{"compound": "triclinic Ag6SeSF2", "space_group": "P1", "system": "CB electrons", "method": "r2SCAN + spin-orbit coupling", "remark": "The undoped crystal's own electrons and holes change the coefficient by 10 μV/K or more up to 10¹⁸ per cm³ at 900 K, and the second set's often at heavier doping and lower temperature too. Those values hang on the gap, and on giving electrons and holes the same relaxation time. r2SCAN usually makes a gap too narrow. HSE06 gives these bands a gap of 1.28 eV", "maximum PF/τ at 300 K with a Seebeck coefficient of at least 100 μV/K in magnitude [×10¹⁰ W/(m K² s)]": 2.9, "maximum PF/τ at 600 K with a Seebeck coefficient of at least 100 μV/K in magnitude [×10¹⁰ W/(m K² s)]": 9.6}
{"compound": "orthorhombic Ag2Nb(S2)(P2S6)", "space_group": "Pnma", "method": "RPBE", "remark": "it relaxed far from the starting structure", "theoretical min. direct gap [eV]": 1.77}
{"compound": "triclinic RbNTeO3F4", "space_group": "P-1", "method": "r²SCAN", "Rb 4p orbital occupancy per atom": 6.0, "occupied Rb 4p band center relative to the valence band maximum [eV]": -8.11, "N 2p orbital occupancy per atom": 1.8, "occupied N 2p band center relative to the valence band maximum [eV]": -7.54, "Te 5s orbital occupancy per atom": 1.6, "occupied Te 5s band center relative to the valence band maximum [eV]": -8.14}
{"compound": "triclinic C20H10BF2N3S4", "space_group": "P-1", "system": "electron self-trapping", "method": "r2SCAN+rVV10", "self-trapping energy [eV]": 0.16, "energy level below the conduction band minimum [eV]": 0.38, "energy cost of the lattice distortion [eV]": 0.22}
{"compound": "CaRu2C2", "space_group": "I4/mmm", "method": "r²SCAN", "second-order elastic constant C11 [GPa]": 269, "second-order elastic constant C12 [GPa]": 138, "second-order elastic constant C13 [GPa]": 54.1, "second-order elastic constant C33 [GPa]": 132, "second-order elastic constant C44 [GPa]": 17.9, "second-order elastic constant C66 [GPa]": 181}
{"compound": "orthorhombic GeS(001) slab", "space_group": "Pmma", "system": "outermost layer S, subsurface Ge", "method": "r2SCAN+rVV10", "S surface-atom displacement along the outward normal, referenced to the slab center [angstrom]": 0.01}
{"compound": "P42/mnm MgF2 (100) with a Fm-3m ZrO2 (111) overlayer", "method": "r2SCAN+rVV10", "work of separation W_sep [J m-2]": 1.17, "shortest distance across the interface [angstrom]": 1.98, "interfacial dipole energy [eV]": -0.559}
{"compound": "rhombohedral ordered Sn0.5Ge2.5Pb", "space_group": "R3m", "method": "PET-MAD-S 1.6 (machine-learned potential)", "lowest ω_opt(Γ) (< 0 if imaginary) [cm⁻¹]": 29.42}
{"compound": "rhombohedral Ba2AuO2F", "space_group": "R-3m", "method": "PBEsol", "remark": "doubtful: two programs disagree under PBEsol", "effective mass of electrons [m_0]": 0.73}
{"compound": "rhombohedral Mg4Zn3O7", "space_group": "R-3m", "method": "MACE-MPA-0+D3(BJ) (machine-learned potential)", "lowest ω_opt(Γ) (< 0 if imaginary) [cm⁻¹]": 69.85}
{"compound": "Ba2F5", "space_group": "Ibam", "system": "(011) surface, ending in F over Ba and, on the other side, ending in Ba over F", "method": "r²SCAN", "averaged surface energy E_surf [J m-2]": 0.47, "mean tensile surface stress τ (in-plane average) [N/m]": 0.4}
{"compound": "tetragonal Pd2PtSn", "space_group": "P4/mmm", "method": "HSE06", "theoretical band gap E_g [eV]": 0.0}